Simulation summary

Task: estimate the DFT (r2SCAN) result for ScNi<sub>7</sub> in No. 225.
Answer: average Bader charge of Sc 1.44 e and average Bader charge of Ni -0.21 e

Task: estimate the DFT (r2SCAN) result for TiNbB<sub>4</sub> in No. 191.
Answer: average Bader charge of Ti 1.52 e, average Bader charge of Nb 1.41 e and average Bader charge of B -0.73 e

Task: estimate the DFT (r2SCAN) result for ScZrNi<sub>2</sub>Sb<sub>2</sub> in No. 122.
Answer: average Bader charge of Sc 1.53 e, average Bader charge of Zr 1.53 e, average Bader charge of Ni -0.83 e and average Bader charge of Sb -0.70 e

Task: estimate the DFT (r2SCAN) result for Ti<sub>5</sub>NiIr<sub>4</sub> in No. 123.
Answer: average Bader charge of Ti 1.50 e, average Bader charge of Ni -1.24 e and average Bader charge of Ir -1.57 e

Q: What does r2SCAN+rVV10 give for K<sub>3</sub>CdBr<sub>5</sub> in No. 140?
A: The average Bader charge of K is 0.86 e, the average Bader charge of Cd is 1.00 e and the average Bader charge of Br is -0.71 e.

Q: What does r2SCAN+rVV10 give for Rb<sub>2</sub>MgHgI<sub>6</sub> in No. 1?
A: The average Bader charge of Rb is 0.86 e, the average Bader charge of Mg is 1.66 e, the average Bader charge of Hg is 0.46 e and the average Bader charge of I is -0.64 e.

Q: What does DFT (r2SCAN) give for Y<sub>3</sub>Rh<sub>8</sub>Pd in No. 160?
A: The average Bader charge of Y is 1.73 e, the average Bader charge of Rh is -0.61 e and the average Bader charge of Pd is -0.32 e.

Task: estimate the DFT (r2SCAN) result for Y<sub>3</sub>Mg<sub>3</sub>Rh<sub>2</sub>Zn in No. 189.
Answer: average Bader charge of Y 1.54 e, average Bader charge of Mg 1.33 e, average Bader charge of Rh -2.87 e and average Bader charge of Zn -2.90 e

Task: estimate the r2SCAN+rVV10 result for Tl<sub>9</sub>BiTe<sub>6</sub> in No. 87.
Answer: average Bader charge of Tl 0.39 e, average Bader charge of Bi 0.78 e and average Bader charge of Te -0.72 e

Q: What does r2SCAN+rVV10 give for VSe<sub>2</sub> (vanadium diselenide) in No. 187?
A: The average Bader charge of V is 1.36 e and the average Bader charge of Se is -0.68 e.

Task: estimate the DFT (r2SCAN) result for Li2La3AmSb2O12 in P1.
Answer: average Bader charge of Li 0.91 e, average Bader charge of La 2.17 e, average Bader charge of Am 2.12 e, average Bader charge of Sb 3.00 e and average Bader charge of O -1.37 e

Q: What does DFT (r2SCAN) give for RbCrOsO6 in P312?
A: The average Bader charge of Rb is 0.92 e, the average Bader charge of Cr is 1.98 e, the average Bader charge of Os is 2.82 e and the average Bader charge of O is -0.95 e.

Task: estimate the r2SCAN+rVV10 result for La8SnSb5 in I-4.
Answer: average Bader charge of La 1.32 e, average Bader charge of Sn -1.82 e and average Bader charge of Sb -1.75 e

Q: What does DFT (r2SCAN) give for Na2LiP in P63/mmc?
A: The average Bader charge of Na is 0.78 e, the average Bader charge of Li is 0.86 e and the average Bader charge of P is -2.42 e.

Q: What does r2SCAN+U give for HgMn<sub>3</sub>O<sub>7</sub> in No. 148?
A: The average Bader charge of Hg is 1.21 e, the average Bader charge of Mn is 2.00 e and the average Bader charge of O is -1.03 e.

Task: estimate the r2SCAN+rVV10 result for Ag<sub>2</sub>ReCl<sub>6</sub> (silver hexachlororhenate) in No. 148.
Answer: average Bader charge of Ag 0.64 e, average Bader charge of Re 1.81 e and average Bader charge of Cl -0.52 e